Simulation summary

With Boltzmann equation in r2SCAN, we obtain for CsRbPbSnBi2 in P212121 (temperature: 300) a directionally averaged lattice contribution to the thermal conductivity at 300 K (DFT, r2SCAN) of 0.14 W/mK, a minimum over directions of the lattice thermal conductivity κl at 300 K from r2SCAN Boltzmann transport of 0.12 W/mK, a max/min LTC anisotropy at 300 K (DFT-r2SCAN + BTE) of 1.32, a mean phonon Γ/ω at 300 K (r2SCAN BTE) of 7.60 % and a relative coherence contribution to the lattice thermal conductivity at 300 K (BTE, r2SCAN) of 34.00 %.